rock-salt VH / r²SCAN / conventional cell volume: 60.32 Å³ / number of atoms in the cell: 8 / volume per atom: 7.540 Å³
AlSbO4 in I-4 / r²SCAN / unit-cell volume (12 atoms): 229.1 Å³